AgSbF8 (P-1) by optB86b-vdW -> magnetic moment 0.00 μB/formula unit
Y5Mn2Te2 (Cmcm) by r2SCAN+rVV10 -> net moment 0.00 μB/formula unit
LiPa3O8 (P-6) by r²SCAN -> total spin moment per formula unit 0.00 μB
Ra2SnBr3Cl3 (P212121) by HSEsol -> net magnetic moment 0.00 μB per formula unit
HfTi3Mn3Ir (Pmmm) by GGA-PBEsol (remark: another spin order may be lower) -> M_tot 0.96 μB per formula unit
In2Te2S (Imm2) by HSE -> magnetic moment per formula unit 0.00 μB
Mg2SnGeN4 (Pc) by r²SCAN -> magnetic moment 0.00 μB/formula unit
BiAuHfTe4 (Cc) by r2SCAN+rVV10 -> total spin moment per formula unit 0.00 μB
Mg2ZrSn (P4/mmm) by r²SCAN -> magnetic moment per formula unit 0.00 μB
LiSb4Se7 (P-3m1) by r2SCAN+rVV10 -> magnetic moment 0.00 μB/formula unit
NiSnO3 (nickel stannate) (R-3) by r2SCAN+rVV10 -> magnetic moment 0.00 μB per formula unit
IrPdIn2 (P21) by r2SCAN+rVV10 -> total magnetic moment 0.00 μB per formula unit
Be4SnS4 (P3m1) by r2SCAN+rVV10 -> M_tot 0.00 μB per formula unit
YCo2Ag (P4/mmm) by WC (remark: another spin order may be lower) -> total spin moment per formula unit 1.65 μB
BeTe2O3F4 (Pmn21) by HSE06+D3 -> magnetic moment per formula unit 0.00 μB
GdLuAl6 (Fm-3m) by r²SCAN -> magnetic moment 0.00 μB/formula unit
SrIn2 (P63/mmc) by r²SCAN -> magnetic moment per formula unit 0.00 μB
BaNi2Si (P63/mmc) by r²SCAN -> magnetic moment 0.00 μB per formula unit
YZrSi2 (Pmn21) by r²SCAN -> total spin moment 0.00 μB per formula unit
PdAu19Tl9PbSb4P16 (Pm) by r²SCAN -> net moment 0.00 μB/formula unit
Sn2Mn3S3Se2 (R3m) by r²SCAN (remark: another spin order may be lower) -> total spin moment per formula unit 14.21 μB
Cu6Ge2HI6Br (P3m1) by HSE06+D3 -> magnetic moment per formula unit 0.00 μB
Bi3O2(AsO4)2 (P-1) by r²SCAN -> total spin moment 0.00 μB/formula unit
MoWAu10 (C2/m) by r2SCAN+D3(BJ) (remark: another spin order may be lower) -> total magnetic moment 1.18 μB per formula unit